r2SCAN+U predicts that triclinic magnesium titanium tantalum oxide (Mg2TiTaO6) (No. 1) has a volume of 10.8 Å³ per atom.
evGW0 gives MgIn2N2 (R-3m) a computed band gap of 1.04 eV.
r2SCAN+SOC predicts that KSnF3 (P-1) has a valence spin splitting of 0.00 meV, a valence spin splitting coefficient α of 0.00 eV Å, a conduction spin splitting of 0.00 meV and a conduction spin splitting coefficient α of 0.00 eV Å.
r2SCAN with HSE06 band edges predicts that interstitial Sc in Sc2O2S (P63/mmc) (in the growth that favours it most) (remark: further charges may be stable) has a formation energy with Fermi level at valence band top (charge +1) of 2.60 eV, a formation energy with Fermi level at valence band top (charge 0) of 5.25 eV and a formation energy with Fermi level at valence band top (charge -1) of 8.20 eV.
In the lab, Cu3Al (phase not stated) shows a formation enthalpy of -16.8 kcal/mol (298 K). DFT (r2SCAN) gives Cu3Al (Pmmn) an energy of formation of -0.20 eV per atom.
DFT (r2SCAN) predicts that orthorhombic calcium indium sulfide (CaIn2S4) (No. 66) (at 300 K) has a cubic forces at classical thermal displacements percent of harmonic of 18, a four phonon percent of heat carrying phonons scattering of 11 and a tunnelling percent of conductivity of 13.
r2SCAN+rVV10 gives orthorhombic AgBaCeSeTe2 (No. 63) a band centre from the valence band top (filled shells, Se 4p) of -3.10 eV.
SCAN+rVV10 predicts that rhombohedral gold bismuth sulfide (AuBiS2) (No. 166) has a computed smallest direct gap of 1.579 eV.
DFT (r2SCAN) predicts that rhombohedral CCa2GeNi6 (No. 166) has an electrons per atom (filled shells, C 2p) of 3.6 and a band centre from the Fermi level (filled shells, C 2p) of -5.65 eV.
DFT (r2SCAN) predicts that orthorhombic Y-Ru-Ir-Zn compound Y2RuIrZn (No. 44) has a mean Bader basin volume (Y) of 15.4 Å³, a mean Bader basin volume (Ru) of 24.6 Å³, a mean Bader basin volume (Ir) of 27.2 Å³ and a mean Bader basin volume (Zn) of 16.9 Å³.
DFT (r2SCAN) predicts that tetragonal Co2GePSr (No. 107) has a shear modulus of 53.5 GPa, a Young's modulus of 133 GPa, a Poisson ratio of 0.24, a density of 5.99 g/cm³, a hydrostatic bulk modulus of 81.0 GPa and a universal anisotropy index of 1.0.
hybrid DFT (HSE06) gives trigonal Rh-Mn compound Rh5Mn (No. 164) (remark: doubtful) an energy of formation of -0.07 eV per atom.
hybrid DFT (HSE06) gives monoclinic manganese gold chloride (MnAuCl4) (No. 15) a computed band gap of 0.95 eV.
DFT (r2SCAN) predicts that rhombohedral Ca-La-In compound Ca3LaIn4 (No. 166) has an electrons per atom (filled shells, In 5p) of 2.5 and a band centre from the Fermi level (filled shells, In 5p) of -1.58 eV.
hybrid DFT (HSE06) gives positive charge carriers (holes) in xenotime O4PTm a Seebeck coefficient at 600 K (doping 1e+18 per cm³) of 800 μV/K, a Seebeck coefficient at 600 K (doping 1e+19 per cm³) of 602 μV/K, a Seebeck coefficient at 600 K (doping 1e+20 per cm³) of 406 μV/K and a Seebeck coefficient at 600 K (doping 1e+21 per cm³) of 228 μV/K.
r2SCAN+rVV10 gives the CuBr(100)/ZnSiAs2(100) heterojunction, coincidence cell 3 (remark: not checked against measurements) a valence offset (film less substrate) of 0.60 eV and a conduction offset (film less substrate) of 0.14 eV.
M06-SX gives cubic Li-Y-Au-Al compound LiYAuAl (No. 216) a computed smallest direct gap of 1.424 eV.
DFT (r2SCAN) predicts that orthorhombic magnesium palladium arsenide (Mg6Pd5As) (No. 71) has a mean Bader charge (Mg) of 1.59 e, a mean Bader charge (Pd) of -1.59 e and a mean Bader charge (As) of -1.61 e.
DFT (r2SCAN) predicts that a (112)-oriented surface of tetragonal Ba3O5Si (No. 140) (remark: may be polar) has a surface energy of 1.47 J/m².
r2SCAN+rVV10 with HSE06 band edges gives a substitutional Li impurity at the Zn site (LiZn) in tetragonal ordered Cd0.75Zn0.25Te (No. 121) a transition level above valence band (0/-1) of 0.06 eV and a transition level below conduction band (0/-1) of 1.65 eV.
r2SCAN+rVV10 gives hexagonal ordered Rb0.5K0.5Te (No. 189) a gap slope with pressure of -85.8 meV/GPa, a computed gap slope with log volume of 1.28 eV, a computed least direct gap slope with log volume of 0.73 eV and a hydrostatic bulk modulus of 14.9 GPa.
DFT (r2SCAN) gives SrLaZn10 (Pmmm) a bulk modulus of 72 GPa.
DFT (r2SCAN) predicts that LaYRu4P4 (P4/mmm) has a highest phonon frequency of 405 cm-1, a mean phonon frequency of 229 cm-1, a Debye temperature of the mean phonon frequency of 439 K, a widest phonon gap of 63 cm-1, a zero point energy of 42.5 meV/atom and an isochoric specific heat at 298 K of 0.293 J/(g K).
DFT (r2SCAN) gives triclinic ordered Hf0.875Zr0.125O2 (No. 1) (at 300 K) a cubic forces at classical thermal displacements percent of harmonic of 12, a four phonon percent of heat carrying phonons scattering of 3 and a tunnelling percent of conductivity of 7.